Calculations on alpha-V$_{2}$O$_{5}$ (+0.75% shear deformation between [010] and [100]) with GGA-PBEsol yield an ε$_{s}$ of 17.3. In experiments on unstrained V2O5 (Pmmn), the static permittivity is 14.
With HSE, we obtain for a Li substitutional on Hg in tetragonal HgBeS$_{2}$ in I$\bar{4}$2d, #122 a charge-state transition level (1+/1−) referenced to the VBM of 0.49 eV and a charge-state transition level (1+/1−) under the CBM of 2.00 eV.
Calculations on MgHgSi2P4 in I-4 with r²SCAN yield a r2SCAN electron-phonon coupling constant λ at a doping of 0.1 holes per atom of 0.58, a logarithmic average phonon frequency ω$_{log}$ at 0.1 holes per atom in r2SCAN of 17.2 meV, a superconducting critical temperature T$_{c}$ at a hole doping of 0.1 per atom (anisotropic theory, r2SCAN) of 4.1 K and a r2SCAN-calculated critical temperature for superconductivity at a hole doping level of 0.1 per atom of 3.5 K.
Calculations on ReB2-type OsB$_{2}$ with r²SCAN yield a main component V$_{zz}$ of the EFG tensor at B of -0.42 ×10²¹ V/m², an electric field gradient asymmetry η at the boron nucleus of 0.00, an absolute value of eQV_zz/h at the boron nucleus of 0.414 MHz and a highest nuclear quadrupole resonance frequency of boron of 0.207 MHz.